DFT results

Within DFT-r2SCAN, the Sc-Cu-In compound ScCu4In (F-43m, cubic) is found to have an energy above hull (E_hull) of 0.0 meV atom⁻¹, an atomization energy per atom of 3.97 eV/atom, a Fermi-level density of states of 0.07 per eV per atom, a γ_bare of 0.96 mJ/(mol K²) and a mass density of 7.97 g cm⁻³.